1. TlPbSbCl6 (P-31c): r²SCAN+rVV10 cell volume per atom 32.7 A^3/atom
2. Pd6AuZn (P4/mmm): r²SCAN cell volume per atom 15.0 A^3/atom
3. K2Pa(PO4)2 (P-3): r²SCAN cell volume per atom 17.3 A^3/atom
4. ordered Hf0.5Ti0.5NbO4 (Imm2): r²SCAN+rVV10 cell volume per atom 11.6 A^3/atom
5. ScBiSe3 (P-1): SevenNet-l3i5 (machine-learned potential) cell volume per atom 29.0 A^3/atom
6. Sc2WMn6 (I41/amd): r²SCAN cell volume per atom 15.4 A^3/atom
7. ordered Ga0.5Al0.5AsSb2 (Cm): HSE06 cell volume per atom 25.3 A^3/atom
8. Zn3In3As2PTe3 (Cm): MACE-MPA-0+D3(BJ) (machine-learned potential) cell volume per atom 28.0 A^3/atom